First-principles data

Formula; Space group; Method; Lightness in the CIE L*a*b* color space; Colour parameter a*; b* (CIELAB color); C*ab
Zr5Mn4Fe; P4/mmm; r²SCAN; 73; 2; 2; 3
Ag-Al compound Ag₃Al₄; R3̄m; r²SCAN; 91; 0.00; -1; 1
Zn3SnSb3; R-3; r2SCAN+rVV10; 81; 0.00; -3; 3
MgRu6P4; P-6m2; r²SCAN; 78; -1; 7; 7
La-Pd-Zn-In compound La₂Pd₃Zn₄In; P4̄m2; r²SCAN; 80; 1; 6; 7
Ca-Rh-Cu-Ga compound Ca₂RhCuGa; Imm2; r²SCAN; 78; -2; 3; 4
ordered Nb₂Ga₀.₅Al₀.₅C; P6̄m2; r²SCAN; 74; 1; 0.00; 1
strontium ruthenium arsenide SrRu₂As₂; I4/mmm; r²SCAN; 72; -3; -1; 3
Ti-V-Rh compound TiV₂Rh₉; P4/mmm; r²SCAN; 89; -2; 0.00; 2
copper tin telluride CuSnTe₂; P2/m; r2SCAN+rVV10; 74; -1; 0.00; 1
BaAuAl2Ge; I4mm; r²SCAN; 78; -3; -2; 4
Ni-Rh-Al compound NiRhAl₂; Pmma; r²SCAN; 74; 4; 9; 9
SrLa2Ga6; P6/mmm; r²SCAN; 70; 2; -4; 5
Sc₄CON₂; I4/mmm; r²SCAN; 62; 0.00; -2; 2
La-Ni-Ir-Zn compound La₃Ni₂IrZn₃; P6̄2m; r²SCAN; 79; 4; 2; 4
Sr-Ir-Cu-Ga compound SrIrCuGa; R3m; r²SCAN; 78; 1; 4; 4
Sc-Os-Zn compound Sc₂OsZn; P4/mmm; r²SCAN; 75; -3; 2; 3
Y-Rh-In compound Y₂RhIn₃; Pmm2; r²SCAN; 77; 2; 4; 4
Ba-Pd-In-Sn compound BaPd₂InSn; P4/nmm; r²SCAN; 84; -5; 25; 25
strontium palladium silicide Sr₃Pd₄Si₂; C2/m; r²SCAN; 75; 1; 7; 7
SrMg5Au3; Cmcm; r²SCAN; 88; 0.00; 4; 4
Cu₂PdGeS₄; I4̄2m; r²SCAN; 52; -5; 0.00; 5
ZrPoS; P3m1; r2SCAN+rVV10; 64; 5; 0.00; 5
Mg-Au-Al compound Mg₄Au₅Al; P4/mmm; r²SCAN; 95; -1; 0.00; 1
Hf-Ir-Ga compound HfIrGa; Pnma; r²SCAN; 74; 4; -3; 5
Zr4AgZn; P4/mmm; r²SCAN; 79; 1; -4; 4
La6AuS5; C2/m; r2SCAN+rVV10; 67; 17; 35; 39
niobium gallium phosphide Nb₅GaP₂; I4/mcm; r²SCAN; 78; 0.00; 5; 5
RhPdCuGe; F-43m; r²SCAN; 77; -2; 11; 11
Sr3CaMg8; R3m; r²SCAN; 90; -2; 21; 21
titanium ruthenium phosphide TiRuP; P6̄2m; r²SCAN; 78; -1; 1; 2
Ba-Ir-Pd-Ga compound BaIrPd₂Ga₄; R3̄m; r²SCAN; 77; -2; 17; 18